## GeSb2Se5 (P21/m)
PET-MAD, harmonic, at constant volume, on a structure that the potential relaxed and DFT didn't results
harmonic heat capacity at 298 K by a learned potential: 192.0 J/(mol K)

## Mo4ZnGeC2 (P-6m2)
PBEsol+DMFT results
electronic specific-heat coefficient γ: 10.280 mJ/(mol K²)

## MgZrBi2 (P4/mmm)
r2SCAN+rVV10 results
energy above the hull (EAH): 132 meV atom⁻¹
E_coh: 3.49 eV atom⁻¹
Fermi-level density of states: 0.50 per eV per atom
band-structure Sommerfeld coefficient γ_band: 4.68 mJ/(mol K²)
density ρ: 8.93 g/cc
E_form (SOC): -0.233 eV atom⁻¹

## Er2MgSe4 (Fd-3m)
r2SCAN+rVV10 results
vibrational contribution to the entropy at 50 K: 37.1 J/(mol K)
vibrational contribution to the entropy at 100 K: 102.2 J/(mol K)
vibrational contribution to the entropy at 200 K: 200.9 J/(mol K)
vibrational contribution to the entropy at 298 K: 265.3 J/(mol K)
vibrational contribution to the entropy at 600 K: 385.0 J/(mol K)
vibrational contribution to the entropy at 1000 K: 473.2 J/(mol K)

## V2ZnO (Cmcm), using the Ti2ZnO cell parameters
PBEsol+DMFT results
electronic specific-heat coefficient γ: 9.732 mJ/(mol K²)

## InGa3P2As2 (P-4m2)
PET-OMAD-S (machine-learned potential) results
softest optical mode frequency at q = 0 (negative if unstable): 48.83 cm⁻¹
direction-averaged CLTE at 300 K: 5.344 ×10⁻⁶ K⁻¹
Grüneisen coefficient at a temperature of 300 K: 0.642
isobaric heat capacity C_p at T = 300 K: 183.44 J/(mol K)
S at 298.15 K: 256.24 J/(mol K)

## SiAs4Se8 (F-43m)
r2SCAN+rVV10 results
C_V at 50 K: 127 J/(mol K)
C_V at 100 K: 226 J/(mol K)
C_V at 200 K: 290 J/(mol K)
C_V at 298 K: 307 J/(mol K)
C_V at 600 K: 320 J/(mol K)
C_V at 1000 K: 322 J/(mol K)

## Sc2BiAs (P63/mmc)
DFT (r2SCAN) results
energy above the hull (EAH): 17 meV atom⁻¹
E_coh: 4.51 eV atom⁻¹
Fermi-level density of states: 0.23 per eV per atom
band-structure Sommerfeld coefficient γ_band: 2.16 mJ/(mol K²)
density ρ: 6.53 g/cc
E_form (SOC): -1.197 eV atom⁻¹

## CoSeS (Pmn21)
PBEsol+DMFT results
remark: doubtful: the result may owe much to the strain of another method's geometry
electronic specific-heat coefficient γ: 18.633 mJ/(mol K²)

## amorphous SiC:H (22 at.% Si, 64 at.% C and 14 at.% H, 2.324 g/cc)
r2SCAN+rVV10 results
remark: a learned potential made the glass
S_vib(300 K): 0.998 k_B per atom
zero-point energy: 155 meV atom⁻¹

## NiZn2Ga (P63/mmc)
DFT (r2SCAN) results
energy above the hull (EAH): 37 meV atom⁻¹
E_coh: 2.84 eV atom⁻¹
Fermi-level density of states: 0.24 per eV per atom
band-structure Sommerfeld coefficient γ_band: 2.20 mJ/(mol K²)
density ρ: 7.85 g/cc

## CsAgPb2Cl7 (I-4m2)
r2SCAN+rVV10 results
energy above the hull (EAH): 109 meV atom⁻¹
E_coh: 3.09 eV atom⁻¹
Fermi-level density of states: 0.30 per eV per atom
band-structure Sommerfeld coefficient γ_band: 7.8 mJ/(mol K²)
density ρ: 4.59 g/cc
E_form (SOC): -1.279 eV atom⁻¹

## Ba2PtAg3Sn4 (P-4m2)
DFT (r2SCAN) results
energy above the hull (EAH): 55 meV atom⁻¹
E_coh: 3.64 eV atom⁻¹
Fermi-level density of states: 0.49 per eV per atom
band-structure Sommerfeld coefficient γ_band: 11.4 mJ/(mol K²)
density ρ: 8.02 g/cc
E_form (SOC): -0.491 eV atom⁻¹

## manganese tetraphosphide (MnP4) (C2/c)
DFT (r2SCAN) results
energy above the hull (EAH): 10 meV atom⁻¹
E_coh: 3.69 eV atom⁻¹
Fermi-level density of states: 0.11 per eV per atom
band-structure Sommerfeld coefficient γ_band: 1.35 mJ/(mol K²)
density ρ: 3.98 g/cc
lab value: MnP4 (monoclinic 8-layer (8L), C2/c): density 4.082 g/cm³ (298 K, X-ray density)

## SnVSe2 (R-3m)
DFT (r2SCAN) results
energy above the hull (EAH): 140 meV atom⁻¹
E_coh: 3.87 eV atom⁻¹
Fermi-level density of states: 0.57 per eV per atom
band-structure Sommerfeld coefficient γ_band: 5.40 mJ/(mol K²)
density ρ: 5.82 g/cc
E_form (SOC): -0.620 eV atom⁻¹

## BaPd2Ga2 (I4/mmm)
DFT (r2SCAN) results
energy above the hull (EAH): 35 meV atom⁻¹
E_coh: 3.89 eV atom⁻¹
Fermi-level density of states: 0.52 per eV per atom
band-structure Sommerfeld coefficient γ_band: 6.15 mJ/(mol K²)
density ρ: 7.35 g/cc

## NdYbSe3 (Cmcm)
r2SCAN+rVV10 results
Fermi-level density of states: 0.31 per eV per atom
band-structure Sommerfeld coefficient γ_band: 3.65 mJ/(mol K²)
density ρ: 7.05 g/cc
total magnetization excluding the 4f moments of neodymium: 0.00 μB per formula unit

## Li6ZnGe2 (C2/m)
DFT (r2SCAN) results
energy above the hull (EAH): 33 meV atom⁻¹
E_coh: 2.42 eV atom⁻¹
Fermi-level density of states: 0.17 per eV per atom
band-structure Sommerfeld coefficient γ_band: 3.60 mJ/(mol K²)
density ρ: 2.81 g/cc

## ScIn2Al (P4/mmm)
DFT (r2SCAN) results
energy above the hull (EAH): 57 meV atom⁻¹
E_coh: 3.47 eV atom⁻¹
Fermi-level density of states: 0.43 per eV per atom
band-structure Sommerfeld coefficient γ_band: 4.04 mJ/(mol K²)
density ρ: 6.06 g/cc

## Nb3Si2 (P4/mbm)
DFT (r2SCAN) results
specific heat (300 K): 0.336 kJ/(kg K)
electronic contribution to the heat capacity: 2.0 J/(mol K)

## crystalline PtAl
DFT (r2SCAN) results
volume change vs. the unreacted elements: -7.00 %
Δ_fH: -214 kJ/mol
signed distance to the convex hull of competing phases (negative if stable): -15.8 kJ/mol
modulus of elasticity in tension: 219 GPa
modulus of hydrostatic compression: 203 GPa
shear modulus G: 83 GPa

## Sc5Pd2 (Cccm)
DFT (r2SCAN) results
energy above the hull (EAH): 40 meV atom⁻¹
E_coh: 4.58 eV atom⁻¹
Fermi-level density of states: 0.79 per eV per atom
band-structure Sommerfeld coefficient γ_band: 13.02 mJ/(mol K²)
density ρ: 4.99 g/cc

## NaNbO2 (P63/mmc)
r2SCAN+rVV10, quasi-harmonic to first order, at constant pressure, with the electrons' part, if any results
C_P (r²SCAN, T = 300 K): 77.6 J/(mol K)

## NiAsO2 (P2/c)
DFT (r2SCAN) results
energy above the hull (EAH): 216 meV atom⁻¹
E_coh: 4.24 eV atom⁻¹
Fermi-level density of states: 0.06 per eV per atom
band-structure Sommerfeld coefficient γ_band: 0.52 mJ/(mol K²)
density ρ: 6.00 g/cc